## rosiaite-type calcium metaantimonate
r2SCAN results
A({0001})/A_total from the Wulff construction: 12.7 %